## Zn2PdO4 (P4122)
r2SCAN shifted to the HSE06 gap results
long-wavelength refractive index: 2.47
optical dielectric constant: 6.11
index of refraction at 589 nm: 2.67
birefringence in the long-wavelength limit: 0.018
589 nm birefringence: 0.039
ν_d: 8.7

## Mn2AlCr3S8 (R-3m)
r2SCAN shifted to the HSE06 gap results
long-wavelength refractive index: 2.67
optical dielectric constant: 7.13
index of refraction at 589 nm: 2.93
birefringence in the long-wavelength limit: 0.014
589 nm birefringence: 0.009
energy at which direct absorption first reaches 1 per micrometre: 2.53 eV

## KNd3Te8 (P2_1/c, #14)
r2SCAN+rVV10 shifted to the HSE06 gap results
long-wavelength refractive index: 4.21
optical dielectric constant: 17.7
birefringence in the long-wavelength limit: 2.212
589 nm birefringence: 0.707
energy at which direct absorption first reaches 1 per micrometre: 1.06 eV

## Al2Te4Zn (Fd-3m, #227)
r2SCAN shifted to the HSE06 gap + SOC results
long-wavelength refractive index: 3.09
optical dielectric constant: 9.57
index of refraction at 589 nm: 3.47
energy at which direct absorption first reaches 1 per micrometre: 1.43 eV
calculated onset energy in excess of the band gap E_g: 0.48 eV
energy at which direct absorption first reaches 10 per micrometre: 2.70 eV

## K2Gd4Cu4S9 (C2/m)
r2SCAN shifted to the HSE06 gap results
long-wavelength refractive index: 2.50
optical dielectric constant: 6.25
index of refraction at 589 nm: 2.72
birefringence in the long-wavelength limit: 0.114
589 nm birefringence: 0.163
energy at which direct absorption first reaches 1 per micrometre: 2.68 eV

## OPmSbZn (P4/nmm, #129)
r2SCAN shifted to the HSE06 gap results
long-wavelength refractive index: 3.22
optical dielectric constant: 10.4
index of refraction at 589 nm: 3.74
birefringence in the long-wavelength limit: 0.148
589 nm birefringence: 0.317
energy at which direct absorption first reaches 1 per micrometre: 2.55 eV

## C12H18Cd3N12O2S4 (P-1, #2)
r2SCAN+rVV10 shifted to the HSE06 gap results
long-wavelength refractive index: 1.81
optical dielectric constant: 3.27
index of refraction at 589 nm: 1.85
birefringence in the long-wavelength limit: 0.194
589 nm birefringence: 0.216
ν_d: 28

## LaAuOTe (P4/nmm)
r2SCAN shifted to the HSE06 gap results
long-wavelength refractive index: 3.01
optical dielectric constant: 9.06
index of refraction at 589 nm: 3.51
birefringence in the long-wavelength limit: 0.099
589 nm birefringence: 0.115
energy at which direct absorption first reaches 1 per micrometre: 1.71 eV

## Br9Rb3Sb2 (P2_1/c, #14)
r2SCAN+rVV10 shifted to the HSE06 gap results
long-wavelength refractive index: 2.11
optical dielectric constant: 4.46
index of refraction at 589 nm: 2.29
birefringence in the long-wavelength limit: 0.032
589 nm birefringence: 0.050
ν_d: 6.4

## Cu2F8GdK (I422, #97)
r2SCAN shifted to the HSE06 gap results
long-wavelength refractive index: 1.49
optical dielectric constant: 2.23
index of refraction at 589 nm: 1.50
birefringence in the long-wavelength limit: 0.020
589 nm birefringence: 0.022
ν_d: 80

## Ba2(O2)F2 (C2/m)
r2SCAN shifted to the HSE06 gap results
long-wavelength refractive index: 1.63
optical dielectric constant: 2.65
index of refraction at 589 nm: 1.64
birefringence in the long-wavelength limit: 0.074
589 nm birefringence: 0.075
ν_d: 61

## K2LaCl5 (Pnma)
r2SCAN+rVV10 shifted to the HSE06 gap results
long-wavelength refractive index: 1.70
optical dielectric constant: 2.89
index of refraction at 589 nm: 1.72
birefringence in the long-wavelength limit: 0.011
589 nm birefringence: 0.011
ν_d: 48